DFT results

[PW91] HgZnTe₂ in #156 (remark: doubtful: the gap is so narrow that the bands may be crossed or inverted): calculated direct gap E_g,dir = 0.056 eV
[at 0 K, r2SCAN+rVV10] CdGa2Te4 in I-42m: largest linear electro-optic coefficient at constant strain = 5.86 pm/V, maximum clamped electro-optic figure of merit n³r = 160.3 pm/V, maximum clamped n³r/ε (ε along the applied field) = 13.64 pm/V
[DFT-r2SCAN] CaGa₂S₄ in #82: formation energy per atom = -1.27 eV/atom
[PBE+D3(BJ)] CaMgPCl in #160: directionally averaged hole effective mass (harmonic mean) = 0.571 m_0
[DFT-PBE] Y₂AlSi₂ in #71: formation energy per atom = -0.74 eV/atom
[DFT-PBE] Al₂PSb in #156: formation energy per atom = -0.31 eV/atom
[PW91] NbMoN₂ in #187: lowest zone-centre optic mode frequency (negative when imaginary) = 155.9 1/cm
[DFT-r2SCAN] ThGeO4 in I41/a: theoretical density = 7.97 g/cc, E_compound − E_competing phases = -4 meV/atom, cohesion energy = 6.51 eV/atom [observed: density = 7.98 g/cm³ (scheelite (α), directly measured density)]